Simulation summary

| formula | space group | system | experiment | method | remark | result |
|---|---|---|---|---|---|---|
| orthorhombic inverse perovskite Sr3SiO | - | H interstitial defect | - | r²SCAN+rVV10 with HSE06 band edges | further charges may be stable | (+1/-1) thermodynamic transition level above the valence band edge 0.56 eV; (+1/-1) thermodynamic transition level below the conduction band edge 0.15 eV |
| ScGa2MoO6 | C2/c, No. 15 | T = 600 K | - | r²SCAN+U | - | phonon frequency below which 50% of the heat is carried 68 cm-1; phonon frequency below which 90% of the heat is carried 174 cm-1 |
| MoCu2 | I4/mmm, No. 139 | fixed NbCu2 cell | - | PBEsol | - | bulk resistivity at room temperature 14.6 micro-ohm cm |
| C12H20Cl8N2Ni3O2 | P-1, No. 2 | - | - | HSE06 | - | computed electronic band gap 4.16 eV |
| Zr2ON2 | C2, No. 5 | - | - | r2SCAN | - | formation energy from the elements -2.32 eV per atom |
| Au6GaBi | P4/mmm, No. 123 | - | - | r2SCAN | elastically unstable | crystal density 14.9 g/cm³ |
| Ba3Zr2TiO9 | P-3m1, No. 164 | (10-10) face, a half-occupied layer of O termination above BaTiO, from the bulk band edges | - | HSE06 | - | surface electron affinity (EA) 2.73 eV |
| Ru(0001) on top of Mo(110), coincidence cell 3 | - | - | - | r²SCAN+rVV10 | - | work of separation W_sep 5.53 J/m^2; d_min (film–substrate) 2.50 Å; CPD 0.591 eV |
| CsNdF4 | P4/mmm, No. 123 | - | - | r2SCAN | 4f levels left out | convex hull distance ΔE_hull 32 meV atom⁻¹; crystal density 5.17 g/cm³ |
| monolayer BiClTe stacked on monolayer In2Se3-oct | - | - | - | r²SCAN+rVV10 | - | binding energy between the layers 12.42 meV/Å^2; van der Waals gap 3.545 Å; dipole-induced potential step at the interface -0.174 eV |
| SrY3Mg4 | P4/mmm | - | - | r2SCAN | - | interband contribution to ε_2 at 0.5 eV 47; interband contribution to ε_2 at 0.75 eV 26; interband contribution to ε_2 at 1 eV 19; interband contribution to ε_2 at 1.25 eV 19; interband contribution to ε_2 at 1.5 eV 18; interband contribution to ε_2 at 2 eV 14 |
| Rb3CaMg2F9 | P-3m1, No. 164 | - | - | r2SCAN | - | electron density-of-states effective mass 0.48 mₑ; effective density of states at the conduction band edge at 300 K 8.5e+18 cm⁻³; E_CB2 − E_CB1 1.66 eV; m_h 5.2 mₑ; hole DOS effective mass 16 mₑ; effective density of states in the valence band at 300 K 1.6e+21 cm⁻³ |
| RhPt2ZnO6 | Cmmm, No. 65 | Pd replacing Pt, on 1 of 6 sublattice sites | - | PBEsol | doubtful: the k-mesh, or the interpolation on it, may be too coarse | total spin magnetic moment of the cell 1.374 μ_B; maximum atom-resolved spin moment 0.299 μ_B |
| Cd(H2PO2)2 | C2/c, No. 15 | - | - | HSE06 | - | computed minimum direct band gap 6.44 eV; computed band gap including spin-orbit coupling 6.35 eV |
| Hf3Ta2RuN6 | P3m1, No. 156 | - | - | PBEsol | - | electronic density of states near the Fermi level (within about 0.4 eV) 0.336 states/eV per atom |
| AgMg(110) on PtSi(111) (MnP structure) | - | - | - | r²SCAN+rVV10 | - | interlayer distance at the interface 1.77 Å |
| Dy3Ga5 | Pnma, No. 62 | - | - | r2SCAN | - | mean atoms-in-molecules (AIM) charge on Dy 1.44 e; mean atoms-in-molecules (AIM) charge on Ga -0.86 e |
| Ni9Pt2Sb | P4/mmm, No. 123 | - | - | r²SCAN with spin–orbit coupling | - | orbital moment μ_L of Pt for spins parallel to the c axis 0.091 μ_B |
| CoPt(100)/Bi2Se3O10(100) contact | - | - | - | r²SCAN+rVV10 with HSE06 band edges | this method failed a lab check: a barrier's change between two metals on one substrate | Φ_Bp 2.39 eV |
| PdAuGa3 | Immm, No. 71 | - | - | r2SCAN | - | reflectance at 450 nm 67 %; reflectance at 550 nm 72 %; reflectance at 633 nm 72 %; reflectance at 650 nm 72 % |
| C5H5Cs | Pnma, No. 62 | - | - | r²SCAN+rVV10 | - | Cs 5p PDOS per atom integrated over occupied states 6.0; mean energy of the filled cesium 5p states measured from the valence band edge -7.69 eV; C 2p PDOS per atom integrated over occupied states 3.2; mean energy of the filled carbon 2p states measured from the valence band edge -4.38 eV; H 1s PDOS per atom integrated over occupied states 0.7; mean energy of the filled hydrogen 1s states measured from the valence band edge -6.22 eV |
| B3 ZnO | - | - | ZnO (P63mc): bulk modulus = 141.4 GPa | r2SCAN | - | incompressibility 150 GPa |
| Sr2ZnBiP | P21/m, No. 11 | T = 300 K | - | r²SCAN+rVV10 | - | median v_g (heat carriers, highest-κ direction) 1.5 km s⁻¹; κ-weighted median phonon lifetime for transport along the most conductive direction 13 ps |
| Rb2PtCl6 | Fm-3m, No. 225 | Rb vacancy, defect formation energy minimized over growth conditions | - | r²SCAN+rVV10 with HSE06 band edges | further charges may be stable | midgap formation energy 2.21 eV |